| Crystal | Space group | Functional | Compression modulus [GPa] |
|---|---|---|---|
| CuZnCdInS4 | I-4 | PET-OMat-S (machine-learned potential) | 63 |